Calculated properties

Crystal  Space group  System  Functional  Result  expt.
NiCo2Hf  P4/mmm  -  r²SCAN  ρ 11.5 g/cc  -
Al2S3 (aluminum sulfide)  Cc  -  r²SCAN  ρ 2.30 g/cc; formation energy with respect to competing phases 6 meV per atom; cohesion energy 4.44 eV/atom  Al2S3 (P61): cohesive energy 4.59 eV per atom (heats of formation); Al2S3 (wurtzite, P63mc): density 2.55 g/cm³
AgAsF4  P4/mmm  -  HSE  ρ 5.399 g/cc; ⟨d_NN⟩ 2.252 angstrom; a 3.657 angstrom; cell parameter along the c axis 5.953 angstrom; average of the 8 shortest interatomic distances from the As site 2.195 angstrom  -
Mg2SmSi2  P4/mmm  -  r²SCAN  ρ 4.11 g/cc; formation energy with respect to competing phases 17 meV per atom; N(E_F) 0.30 per eV per atom  -
Ge2S3  P6_3/mmc  -  vdW-DF-cx  ρ 4.16 g/cc; formation energy with respect to competing phases 40 meV per atom; N(E_F) 0.27 per eV per atom  -
PdRuCr6  Pm-3  -  r²SCAN  ρ 8.801 g/cc; a 4.611 angstrom; average of the 14 shortest interatomic distances from the Cr site 2.681 angstrom  -
Sc6SeTe8  P3m1  -  r2SCAN+rVV10  ρ 5.140 g/cc; ⟨d_NN⟩ 2.849 angstrom; a 4.105 angstrom; cell parameter along the c axis 30.32 angstrom; average of the 6 shortest interatomic distances from the Sc site 2.925 angstrom  -
Yb2H3Br  P-3m1  -  GGA-PBEsol  ρ 8.838 g/cc; ⟨d_NN⟩ 2.358 angstrom; a 3.776 angstrom; cell parameter along the c axis 6.527 angstrom; average of the 4 shortest interatomic distances from the Yb site 2.197 angstrom  -
Zr3Th2Si4  P2_1/c  -  r²SCAN  ρ 7.42 g/cc; formation energy with respect to competing phases -46 meV per atom; cohesion energy 6.20 eV/atom; N(E_F) 0.66 per eV per atom  -
TaAg3F8  C222  -  r2SCAN+rVV10  ρ 5.49 g/cc  -
In2TiZr9  Pmmm  -  GGA-PBEsol  ρ 7.09 g/cc; formation energy with respect to competing phases 50 meV per atom; N(E_F) 1.18 per eV per atom  -
In2FeSe3S  R3m  -  r2SCAN+rVV10  ρ 5.17 g/cc; formation energy with respect to competing phases 61 meV per atom; cohesion energy 3.63 eV/atom  -
InRbO2  C2/c  -  r²SCAN  ρ 3.30 g/cc; formation energy with respect to competing phases 193 meV per atom; cohesion energy 3.74 eV/atom  -
Hf36Ge12N12Cl  Pm  no spin  r²SCAN  ρ 12.60 g/cc; cohesion energy 6.64 eV/atom; N(E_F) 0.369 per eV per atom  -
C5H10N2Te2  C2/c  -  HSE06+D3  ρ 2.807 g/cc; ⟨d_NN⟩ 1.242 angstrom; a 10.66 angstrom; b 9.984 angstrom; cell parameter along the c axis 7.852 angstrom; angle β between the conventional lattice vectors a and c 90.43 deg  -
LaCu  Pnma  -  r²SCAN  ρ 6.81 g/cc; formation energy with respect to competing phases -9 meV per atom; N(E_F) 0.55 per eV per atom  -